{"formula": "normal spinel magnesium aluminium oxide", "case": "Li(Mg) center", "xc": "r2SCAN with HSE06 band edges", "remark": "further charges may be stable", "number of unpaired electrons in the 0 charge state": 1, "number of unpaired electrons in the -1 charge state": 0.00}
{"formula": "chalcopyrite silver indium ditelluride", "case": "In(Te) center", "xc": "r2SCAN+rVV10 with HSE06 band edges", "number of unpaired electrons in the +1 charge state": 0.00, "number of unpaired electrons in the 0 charge state": 1, "number of unpaired electrons in the -1 charge state": 0.00}
{"formula": "B2CS", "sg": "#122", "case": "Al(C) center", "xc": "r2SCAN with HSE06 band edges", "number of unpaired electrons in the +2 charge state": 3, "number of unpaired electrons in the +1 charge state": 2, "number of unpaired electrons in the 0 charge state": 1, "number of unpaired electrons in the -1 charge state": 0.00}
{"formula": "Al3GaN4", "sg": "#31", "case": "Mg(Ga) center", "xc": "r2SCAN with HSE06 band edges", "remark": "further charges may be stable", "number of unpaired electrons in the 0 charge state": 1, "number of unpaired electrons in the -1 charge state": 0.00}
{"formula": "Na5Pr4Si4O16F", "sg": "I-4", "case": "Al on Si's site", "xc": "r2SCAN with HSE06 band edges", "number of unpaired electrons in the 0 charge state": 1, "number of unpaired electrons in the -1 charge state": 0.00}
{"formula": "BeGeAs2", "sg": "I-42d", "case": "Ge on As's site", "xc": "r2SCAN with HSE06 band edges", "number of unpaired electrons in the 0 charge state": 1, "number of unpaired electrons in the -1 charge state": 0.00}
{"formula": "Sr3ZnPtO6", "sg": "R-3c", "case": "Pt on Zn's site", "xc": "r2SCAN with HSE06 band edges", "number of unpaired electrons in the +2 charge state": 0.00, "number of unpaired electrons in the +1 charge state": 1, "number of unpaired electrons in the 0 charge state": 0.00, "number of unpaired electrons in the -1 charge state": 1, "number of unpaired electrons in the -2 charge state": 0.00}
{"formula": "B-Ta2O5", "sg": "C2/c", "case": "Ce on Ta's site", "xc": "r2SCAN with HSE06 band edges", "number of unpaired electrons in the +1 charge state": 0.00, "number of unpaired electrons in the -1 charge state": 0.00, "number of unpaired electrons in the -2 charge state": 1}
{"formula": "beta-magnesium molybdate", "case": "O(i) center", "xc": "r2SCAN with HSE06 band edges", "remark": "further charges may be stable", "number of unpaired electrons in the +2 charge state": 0.00, "number of unpaired electrons in the +1 charge state": 1, "number of unpaired electrons in the 0 charge state": 0.00, "number of unpaired electrons in the -2 charge state": 0.00}
{"formula": "Ba3Ca2N6Si2", "sg": "#15", "case": "V(Si) center", "xc": "r2SCAN with HSE06 band edges", "number of unpaired electrons in the +4 charge state": 0.00, "number of unpaired electrons in the +2 charge state": 0.00, "number of unpaired electrons in the +1 charge state": 1, "number of unpaired electrons in the 0 charge state": 0.00, "number of unpaired electrons in the -2 charge state": 2, "number of unpaired electrons in the -4 charge state": 0.00}
{"formula": "W7MoSe16", "sg": "P-6m2", "case": "interstitial H", "xc": "r2SCAN+rVV10 with HSE06 band edges", "number of unpaired electrons in the +1 charge state": 0.00, "number of unpaired electrons in the 0 charge state": 1, "number of unpaired electrons in the -1 charge state": 0.00}
{"formula": "Li4NbO12Ta3", "sg": "#146", "case": "N(O) center, site multiplicity 9, Wyckoff letter b, coordinates 0.05, 0.34, 0.61", "xc": "r2SCAN with HSE06 band edges", "number of unpaired electrons in the +3 charge state": 0.00, "number of unpaired electrons in the +2 charge state": 1, "number of unpaired electrons in the +1 charge state": 0.00, "number of unpaired electrons in the -1 charge state": 0.00}
{"formula": "B2C2Mg", "sg": "#64", "case": "C(B) center, on the 8e position, fractional coordinates 0.25, 0.09, 0.25", "xc": "r2SCAN with HSE06 band edges", "number of unpaired electrons in the +1 charge state": 0.00, "number of unpaired electrons in the 0 charge state": 1}
{"formula": "IrPTe", "sg": "#61", "case": "V(Ir) center", "xc": "r2SCAN with HSE06 band edges", "remark": "further charges may be stable", "number of unpaired electrons in the +2 charge state": 1, "number of unpaired electrons in the +1 charge state": 0.00, "number of unpaired electrons in the 0 charge state": 1, "number of unpaired electrons in the -2 charge state": 1, "number of unpaired electrons in the -3 charge state": 0.00}
{"formula": "MgHgO2", "sg": "C2/c", "case": "Hg vacancy", "xc": "r2SCAN with HSE06 band edges", "remark": "The perfect crystal gains by a distortion that a defect or a carrier set off in another calculation, so it is probably unstable at 0 K, and these numbers are for the undistorted form", "number of unpaired electrons in the +1 charge state": 1, "number of unpaired electrons in the 0 charge state": 0.00, "number of unpaired electrons in the -1 charge state": 1, "number of unpaired electrons in the -2 charge state": 0.00}
{"formula": "ZrTiO4 (zirconium titanate)", "sg": "#13", "case": "Nb(Ti) center", "xc": "r2SCAN with HSE06 band edges", "remark": "further charges may be stable", "number of unpaired electrons in the +1 charge state": 0.00, "number of unpaired electrons in the 0 charge state": 1}
{"formula": "CuGeLa3S7", "sg": "#173", "case": "Mg(La) center", "xc": "r2SCAN with HSE06 band edges", "remark": "further charges may be stable", "number of unpaired electrons in the 0 charge state": 1, "number of unpaired electrons in the -1 charge state": 0.00}
{"formula": "Li4Nb3O12Ta", "sg": "#146", "case": "V(O) center, site multiplicity 9, Wyckoff letter b, coordinates 0.01, 0.38, 0.47", "xc": "r2SCAN with HSE06 band edges", "remark": "further charges may be stable", "number of unpaired electrons in the +2 charge state": 0.00, "number of unpaired electrons in the +1 charge state": 1, "number of unpaired electrons in the 0 charge state": 0.00}
{"formula": "Ba2B4Se13", "sg": "P21/c", "case": "As on Se's site, site 4e at 0.04 0.15 0.84", "xc": "r2SCAN with HSE06 band edges", "number of unpaired electrons in the +1 charge state": 0.00, "number of unpaired electrons in the 0 charge state": 1, "number of unpaired electrons in the -1 charge state": 0.00}
{"formula": "Ba2HfO4", "sg": "#139", "case": "Ba(Hf) center", "xc": "r2SCAN with HSE06 band edges", "remark": "further charges may be stable", "number of unpaired electrons in the 0 charge state": 0.00, "number of unpaired electrons in the -1 charge state": 1, "number of unpaired electrons in the -2 charge state": 0.00}
{"formula": "HfMg2O4", "sg": "#12", "case": "Mg(i) center", "xc": "r2SCAN with HSE06 band edges", "number of unpaired electrons in the +2 charge state": 0.00, "number of unpaired electrons in the +1 charge state": 1, "number of unpaired electrons in the 0 charge state": 0.00}
{"formula": "InSbS3", "sg": "Pnma", "case": "Sb on In's site", "xc": "r2SCAN+rVV10 with HSE06 band edges", "remark": "further charges may be stable", "number of unpaired electrons in the +2 charge state": 0.00, "number of unpaired electrons in the +1 charge state": 1, "number of unpaired electrons in the 0 charge state": 0.00}
{"formula": "CaZn3O4", "sg": "Cm", "case": "Ni on Zn's site, site 2a at 0.24 0 0.89", "xc": "r2SCAN with HSE06 band edges", "remark": "further charges may be stable", "number of unpaired electrons in the +1 charge state": 3, "number of unpaired electrons in the 0 charge state": 2}
{"formula": "FeGa3 (iron trigallide)", "sg": "#136", "case": "Ge(Ga) center, 8j, frac. coords. 0.34 0.34 0.26", "xc": "r2SCAN with HSE06 band edges", "number of unpaired electrons in the +1 charge state": 0.00, "number of unpaired electrons in the 0 charge state": 1}
{"formula": "inverse spinel MgGa2O4", "sg": "Imma", "case": "N on O's site, site 8i at 0.24 0.25 0.0", "xc": "r2SCAN with HSE06 band edges", "number of unpaired electrons in the +1 charge state": 2, "number of unpaired electrons in the 0 charge state": 1, "number of unpaired electrons in the -1 charge state": 0.00}
{"formula": "AsPSiZn", "sg": "#9", "case": "Mn(Zn) center", "xc": "r2SCAN with HSE06 band edges", "remark": "further charges may be stable", "number of unpaired electrons in the 0 charge state": 5}
{"formula": "GaSc3Te6", "sg": "#36", "case": "Ga(Te) center, 4a (0, 0.46, 0.8)", "xc": "r2SCAN+rVV10 with HSE06 band edges", "remark": "further charges may be stable", "number of unpaired electrons in the +3 charge state": 0.00, "number of unpaired electrons in the +1 charge state": 0.00, "number of unpaired electrons in the 0 charge state": 1, "number of unpaired electrons in the -1 charge state": 0.00}
{"formula": "AlGaSb2", "sg": "#122", "case": "Sb(i) center", "xc": "r2SCAN+rVV10 with HSE06 band edges", "number of unpaired electrons in the +1 charge state": 0.00, "number of unpaired electrons in the 0 charge state": 1, "number of unpaired electrons in the -1 charge state": 0.00}
{"formula": "Ba3NaO6Ta", "sg": "#167", "case": "Na(Ba) center", "xc": "r2SCAN with HSE06 band edges", "number of unpaired electrons in the +1 charge state": 0.00, "number of unpaired electrons in the 0 charge state": 1, "number of unpaired electrons in the -1 charge state": 0.00}
{"formula": "Ba2TiS4", "sg": "Pnma", "case": "Cl on S's site, site 4c at 0.02 0.25 0.91", "xc": "r2SCAN+rVV10 with HSE06 band edges", "remark": "further charges may be stable", "number of unpaired electrons in the +1 charge state": 0.00, "number of unpaired electrons in the 0 charge state": 1}
{"formula": "orthorhombic-I zirconium(IV) oxide", "case": "Zr(i) center", "xc": "r2SCAN with HSE06 band edges", "remark": "further charges may be stable", "number of unpaired electrons in the +5 charge state": 1, "number of unpaired electrons in the +4 charge state": 0.00, "number of unpaired electrons in the +3 charge state": 1, "number of unpaired electrons in the +2 charge state": 2, "number of unpaired electrons in the +1 charge state": 1, "number of unpaired electrons in the 0 charge state": 0.00}
{"formula": "O8TiZr3", "sg": "#121", "case": "F(O) center, 8i Wyckoff site with reduced coordinates (0.21, 0.21, 0.16)", "xc": "r2SCAN with HSE06 band edges", "remark": "further charges may be stable", "number of unpaired electrons in the +1 charge state": 0.00, "number of unpaired electrons in the 0 charge state": 1}